Crystal  Space group  Theory  Result
Zn3La2Ge  Pmm2  SOGGA11  unit cell volume 147.8 Å³; number of atoms in the cell 6
CrB  Cmcm  r2SCAN-L  conventional cell volume (Z = 4) 66.06 Å³; volume per atom 8.258 Å³
In4Cd3ZnLa4Mg4  P-43m  r²SCAN  unit cell volume 411.5 Å³; number of formula units Z 1
CoPO  P213  WC  conventional cell volume 123.6 Å³; number of atoms in the cell 12
Ni2Co2RuSi10  R3m  GGA-PBEsol  unit cell volume (hexagonal axes) 589.5 Å³; number of atoms in the cell 45; volume per atom 13.10 Å³
Sn2Pd4YCa  P-6m2  r²SCAN  unit-cell volume (Z = 1) 163.4 Å³
Pd5Ni5Ta2  Pmmm  r²SCAN  unit cell volume 161.8 Å³; number of formula units Z 1
Cr2Ti  Fd-3m  MS2  cell volume (Z = 8) 316.6 Å³; volume per atom 13.19 Å³
Ca3Ti2O7  Cmc21  r²SCAN  volume of the conventional unit cell (48 atoms) 574.8 Å³
BaCoMnOS2  P21/m  r²SCAN  conventional cell volume 252.5 Å³; number of atoms in the cell 12
K2LiIrBr6  P-3m1  GGA-PBEsol  conventional cell volume 289.9 Å³; number of atoms in the cell 10
AlPt3  R-3m  GGA-PBEsol  unit-cell volume (hexagonal axes, Z = 3) 174.4 Å³; volume per atom 14.53 Å³